First-principles data

| formula | symmetry | method | remark | result |
|---|---|---|---|---|
| Cd3ZnS2Se2 | #156 | PBEsol+D3 | - | unit cell volume 196.5 Å³; number of formula units Z 1 |
| Li4MnW3O12 | P2 | r²SCAN+U | - | unit cell volume 220.8 Å³; number of formula units Z 1 |
| magnesium beryllium zinc selenide MgBeZn2Se4 | #121 | r²SCAN | - | unit cell volume 352.4 Å³; number of formula units Z 2 |
| zinc rhodium oxide ZnRh2O5 | #9 | r²SCAN | - | unit cell volume (Z = 4) 329.3 Å³; volume per atom 10.29 Å³ |
| TaSb3O7 | P21 | r²SCAN | - | unit cell volume 350.2 Å³; number of atoms in the cell 22 |
| potassium lanthanum yttrium oxide K2LaYO4 | #12 | r²SCAN | - | unit cell volume (Z = 2) 276.8 Å³; volume per atom 17.30 Å³ |
| tantalum molybdenum carbide TaMo2C2 | #166 | SevenNet-l3i5 (machine-learned potential) | - | unit cell volume (hexagonal axes, 15 atoms) 183.1 Å³ |
| intermetallic V7Ir | #139 | r²SCAN | - | unit cell volume 211.0 Å³; number of formula units Z 2; volume per atom 13.19 Å³ |
| KIO3 | #161 | r²SCAN | - | unit cell volume (hexagonal axes, Z = 6) 530.7 Å³; volume per atom 17.69 Å³ |
| bismuth cobalt oxide BiCoO3 | #62 | r²SCAN | - | unit cell volume 218.0 Å³; number of formula units Z 4; volume per atom 10.90 Å³ |
| GaAlP2 | P3m1 | PBEsol+D3(BJ) | - | unit cell volume (4 atoms) 80.36 Å³ |
| zirconium tantalum selenide ZrTa2Se6 | #12 | r²SCAN+rVV10 | - | unit cell volume 416.5 Å³; number of formula units Z 2; volume per atom 23.14 Å³ |
| ordered Sn0.2Ge0.8 | #12 | PBEsol | - | unit cell volume 501.4 Å³; number of atoms in the cell 20 |
| intermetallic Ta3VCr2Co2 | #107 | r²SCAN | - | unit cell volume (Z = 2) 219.5 Å³ |
| magnesium ruthenium hydride Mg2RuH6 | #225 | r²SCAN-L | - | unit cell volume (36 atoms) 283.9 Å³; volume per atom 7.886 Å³ |
| hafnium titanium oxide Hf2TiO6 | #136 | r²SCAN | - | unit cell volume 212.6 Å³; number of formula units Z 2 |
| intermetallic LaBi | #123 | r²SCAN | - | unit cell volume 64.85 Å³; number of atoms in the cell 2 |
| SbPS | #1 | rVV10 | - | unit cell volume 161.6 Å³; number of atoms in the cell 6 |
| Ti3Zr2N5 | C2/m | PBEsol | - | unit cell volume 207.5 Å³; number of formula units Z 2 |
| InGa3B2As6 | #156 | PET-OMAD-S (machine-learned potential) | - | unit cell volume 244.2 Å³; number of atoms in the cell 12 |
| CH4 | I-43m | vdW-DF3-opt2 | doubtful: the pseudopotential, basis or grid may have caused an error | unit cell volume 90.63 Å³; number of formula units Z 2; volume per atom 9.063 Å³ |
| ordered Ge0.9375Si0.0625 | #6 | PET-MAD-S 1.6 (machine-learned potential) | - | unit cell volume 364.5 Å³; number of atoms in the cell 16; volume per atom 22.78 Å³ |
| yttrium palladium aluminum germanide Y3PdAl3Ge2 | #189 | r²SCAN+SOC | - | unit cell volume 178.5 Å³; number of formula units Z 1; volume per atom 19.83 Å³ |
| Al5SbAs4 | R3m | MACE-MPA-0 (machine-learned potential) | - | unit cell volume (hexagonal axes, 30 atoms) 733.5 Å³; volume per atom 24.45 Å³ |
| platinum palladium nickel silicide PtPdNi2Si4 | #6 | SevenNet-0 (machine-learned potential) | doubtful: it relaxed to a cell whose proportions differ from the given one's by over 8% | unit cell volume (Z = 1) 109.5 Å³; volume per atom 13.69 Å³ |
| beta-Sn | I41/amd | GFN1-xTB (tight binding) | - | unit cell volume (4 atoms) 88.94 Å³ |
| Ga2Al4N5As | Cm | r²SCAN | - | unit cell volume 295.7 Å³; number of atoms in the cell 24 |
| silver indium gallium selenide Ag2InGaSe4 | #121 | SevenNet-l3i5 (machine-learned potential) | - | unit cell volume 438.4 Å³; number of formula units Z 2 |
| Pt | P63/mmc | MEAM (force field) | - | unit cell volume 60.15 Å³; number of atoms in the cell 4 |
| iridium gallium oxide IrGaO4 | #109 | SevenNet-l3i5 (machine-learned potential) | - | unit cell volume 257.5 Å³; number of formula units Z 4 |
| NbTaAl6 | P4/mmm | MS-PBEl | - | unit cell volume 126.9 Å³; number of atoms in the cell 8 |
| C4H6S6 | C2 | r²SCAN+D4 | - | unit cell volume 520.0 Å³; number of formula units Z 2 |